LiLaEuS<sub>3</sub> (space group C2/m, No. 12) | r2SCAN | plasma energy: 0.60 eV | square root of the mean-square Fermi velocity: 1.17 ×10⁵ m/s | interconnect figure of merit ρλ: 304 ×10⁻¹⁶ Ω m² | minimum unscreened plasma frequency: 0.47 eV | ħω_p (max): 0.75 eV | ρ × λ (best axis): 193 ×10⁻¹⁶ Ω m²
Ca2Ge7O16 (space group P-4b2), at 600 K | r2SCAN | cubic force at classical thermal amplitudes (% of harmonic): 19 | four-phonon share of heat-carrying phonon scattering in per cent: 23 | percent of lattice heat conduction due to interband phonon tunneling: 50
La6Zn2Ga (space group Fmmm) | r2SCAN | partial DOS of La 5d states at E<sub>F</sub> per eV and La atom: 0.70 | partial DOS of La 4f states at E<sub>F</sub> per eV and La atom: 0.10 | partial DOS of Zn 3d states at E<sub>F</sub> per eV and Zn atom: 0.010 | partial DOS of Ga 4s states at E<sub>F</sub> per eV and Ga atom: 0.027 | partial DOS of Ga 4p states at E<sub>F</sub> per eV and Ga atom: 0.40
Dy<sub>3</sub>NiGaS<sub>7</sub> (space group P6<sub>3</sub>, No. 173) | r²SCAN and HSE06 | maximum squared thickness-shear coupling factor: 3.2 % | maximum effective transverse piezoelectric coefficient e<sub>31</sub>,f: 0.47 C m⁻² | maximum thin-film energy harvesting figure of merit: 1.7 GPa
Nb6RhGa (space group Pm-3) | r2SCAN | density of states at the Fermi level: 1.08 per eV per atom
amorphous Zr2Al2O7, interstitial Ag | HSE06 (remark: this method failed its lab check; a learned potential made the glass) | standard deviation of the thermodynamic transition level ε(+2/+1) with respect to the VBM, over sites: 0.12 eV | standard deviation of the thermodynamic transition level ε(+1/0) with respect to the VBM, over sites: 0.29 eV | standard deviation of the thermodynamic transition level ε(0/-1) with respect to the VBM, over sites: 0.55 eV | standard deviation of the thermodynamic transition level ε(+1/-1) with respect to the VBM, over sites: 0.28 eV
ZrAu<sub>5</sub>Zn<sub>4</sub> (space group P4/mmm, No. 123) | r2SCAN | mean net atomic charge of Zr from Bader analysis: 1.54 e | mean net atomic charge of Au from Bader analysis: -0.79 e | mean net atomic charge of Zn from Bader analysis: 0.60 e
BaP8 (space group P-1), at 300 K | r2SCAN | lattice thermal conductivity: 3.4 W m⁻¹ K⁻¹ | lattice thermal conductivity without isotope scattering: 3.4 W m⁻¹ K⁻¹ | κ<sub>L</sub> at 100 nm grain size: 2.0 W m⁻¹ K⁻¹ | phonon thermal diffusivity: 2.2 mm²/s | C<sub>V</sub>: 1.57 MJ/(m³ K) | heat-capacity-weighted anharmonic linewidth-to-frequency ratio in percent: 0.93
SrTiO<sub>3</sub> (space group Imma, No. 74), 1s core orbital of oxygen | HSE06 | BE relative to the VBM: 526.36 eV
SrRh<sub>2</sub>(P<sub>2</sub>O<sub>7</sub>)<sub>2</sub> (space group P-1, No. 2) | r2SCAN | optical dielectric constant: 3.65 | lattice contribution to the static dielectric constant: 4.31 | refractive index: 1.91 | linear birefringence: 0.134 | sub-bandgap reflectance: 0.098 | electronic polarizability α<sub>e</sub>: 28.2 Å³ per formula unit
Ca<sub>3</sub>AlN<sub>3</sub> (space group P4/mmm, No. 123), uniaxial strain ∥ [001]: -1% | HSE06 (remark: without LO-TO splitting) | highest optical phonon frequency at Γ: 1014 cm⁻¹
Zr<sub>2</sub>CuN (space group Cmcm, No. 63) | r2SCAN | shortest Zr–N distance: 2.25 Å | nearest-neighbour Cu–Cu distance: 2.59 Å
ZnSiSb<sub>2</sub> (space group Pna2<sub>1</sub>, No. 33) | PBEsol | lowest zone-centre optic mode frequency (negative when imaginary): 38.99 cm⁻¹
Hf<sub>3</sub>TaS<sub>6</sub>Se<sub>2</sub> (space group C2/m, No. 12) | M11-L | average DOS within approximately ±0.4 eV of the Fermi level: 0.390 states/eV per atom
Hg<sub>3</sub>AsS<sub>4</sub>Br (space group P6<sub>3</sub>mc, No. 186) | r2SCAN | second-order elastic constant C<sub>11</sub>: 72.1 GPa | second-order elastic constant C<sub>12</sub>: 29.4 GPa | second-order elastic constant C<sub>13</sub>: 15.1 GPa | second-order elastic constant C<sub>33</sub>: 21.8 GPa | second-order elastic constant C<sub>44</sub>: 9.5 GPa
LaCoAs (space group I41md), on the lattice of LaPtAs | PBEsol+DMFT | max. long-lived d moment (PM state): 0.824 Bohr magnetons | maximum short-time (τ = 0) d-shell moment: 1.591 Bohr magnetons | effective mass enhancement: 2.288
NaHf<sub>2</sub>N<sub>3</sub> (space group P-3m1, No. 164), (0001) in-plane biaxial strain of +1% | r2SCAN | calculated minimum direct energy gap: 2.967 eV
AgScSe<sub>2</sub> (space group I-42d, No. 122) | r2SCAN | calculated density: 4.666 g/cm³ | average nearest-neighbor distance: 2.595 Å | cell parameter a: 6.047 Å | lattice parameter c: 12.10 Å | average Sc-site bond length (4 nearest neighbors): 2.570 Å [expt.: AgScSe2 (orthorhombic, AgErSe2 type, P212121): density = 5.33 g/cm³ (X-ray density)]
AlPO<sub>2</sub>Se<sub>2</sub> (space group P1, No. 1) | PBEsol | lowest zone-centre optic mode frequency (negative when imaginary): 66.43 cm⁻¹ | ⟨ε<sub>∞</sub>⟩: 4.258 | static refractive index n(0) averaged over directions: 2.063
Sc<sub>2</sub>In<sub>3</sub>YN<sub>6</sub> (space group C2/m, No. 12) | B1WC | calculated minimum direct energy gap: 3.306 eV
Hf<sub>4</sub>Pd (space group I4/mmm, No. 139) | r2SCAN | calculated band gap E<sub>g</sub>: 0.0 eV
Ce2InGe2 (space group P4/mbm) | r2SCAN | plasma energy: 2.00 eV | square root of the mean-square Fermi velocity: 2.57 ×10⁵ m/s | interconnect figure of merit ρλ: 35.4 ×10⁻¹⁶ Ω m² | minimum unscreened plasma frequency: 1.37 eV | ħω_p (max): 2.88 eV | ρ × λ (best axis): 18.8 ×10⁻¹⁶ Ω m²
Sc<sub>6</sub>AuZn<sub>3</sub> (space group P2<sub>1</sub>/m, No. 11) | r2SCAN | per-atom electron population of the occupied Sc(3d) states: 2.0 | occupied Sc 3d band center relative to the Fermi level: -1.37 eV | per-atom electron population of the occupied Au(5d) states: 9.5 | occupied Au 5d band center relative to the Fermi level: -5.32 eV | per-atom electron population of the occupied Zn(3d) states: 9.9 | occupied Zn 3d band center relative to the Fermi level: -7.18 eV
Ca2Ge (space group Fm-3m), As on Ge's site | r²SCAN with HSE06 band edges | (+/0) donor level above the valence band: 1.01 eV | (+/0) donor level below the conduction band: 0.02 eV